With r2SCAN, we obtain for CoHfMoTi (space group F-43m, cubic) an energy above the convex hull of 128 meV atom⁻¹, a cohesive energy of 5.49 eV/atom, a Fermi-level density of states of 0.68 per eV per atom, an unrenormalised electronic heat capacity coefficient of 6.40 mJ/(mol K²), a calculated density of 10.18 g/cm³ and an E_form (SOC) of -0.148 eV/atom.